Y<sub>3</sub>AgO<sub>6</sub> [P2/m]
functional: rMS-RPBEl
volume of the unit cell: 138.1 Å³
number of formula units Z: 1